Simulation summary

When SrSi6N8 (space group Imm2) is calculated with PET-OMat-S (machine-learned potential), the unit-cell volume (30 atoms) is 360.3 Å³ and the volume per atom is 12.01 Å³. When ordered NbSeI₀.₅Cl₀.₅ (space group Imm2) is calculated with r²SCAN+rVV10, the unit-cell volume is 580.6 Å³, the number of atoms in the cell is 24 and the volume per atom is 24.19 Å³. When ordered In₀.₆Ga₀.₄P₀.₄Sb₀.₆ (space group C2) is calculated with r²SCAN, the unit-cell volume is 571.4 Å³ and the number of atoms in the cell is 20. When Li2PdS2 (space group Immm) is calculated with r²SCAN, the unit-cell volume (10 atoms) is 183.1 Å³.